Simulation summary

Compound	Space group	Theory	Remark	Result
Rb₂B₂Se₇	C2/c, no. 15	r2SCAN	-	magnetic moment 0.00 μB/formula unit
In2HfO5	P-3m1	r2SCAN	-	magnetic moment per formula unit 0.00 μB
K₄LiSn₂N₃	P1, no. 1	r2SCAN	-	net magnetic moment per formula unit 0.00 μB
CuPtF6	R-3	LDA	another spin order may be lower	net magnetic moment 1.00 μB per formula unit
LaBi₃O₆	Ia-3, no. 206	r2SCAN+rVV10	-	magnetic moment per formula unit 0.00 μB
Fe₃Co₄PtNi₄	Pmm2, no. 25	r2SCAN	another spin order may be lower	net magnetic moment 18.86 μB/formula unit
CaGeO₂(O₂)	P2₁/c, no. 14	r2SCAN+rVV10	-	total magnetic moment per formula unit 0.00 μB
L12 ScGa3	Pm-3m	r2SCAN	-	magnetic moment 0.00 μB per formula unit
MnCoPtNi	Pmmm, no. 47	LDA	another spin order may be lower	magnetic moment 4.78 μB per formula unit
AgCu₂MnSe₄	Fmm2, no. 42	r2SCAN	another spin order may be lower	net magnetic moment 2.09 μB per formula unit
AlSbO₄	Cmmm, no. 65	r2SCAN	-	total spin moment 0.00 μB per formula unit
RuInGa₂	P4₂/mnm, no. 136	r2SCAN+rVV10	-	total magnetic moment 0.00 μB per formula unit
SnSiFe6Ge4	P6/mmm	r2SCAN	another spin order may be lower	magnetic moment 11.81 μB/formula unit
WVN₂	P4/mmm, no. 123	AM05	doubtful	magnetic moment 0.47 μB/formula unit
Sr2SnRuO6	C2/m	LAK	another spin order may be lower	magnetic moment 2.0 μB per formula unit
PdNi	P-6m2	LDA	-	net moment per formula unit 1.02 μB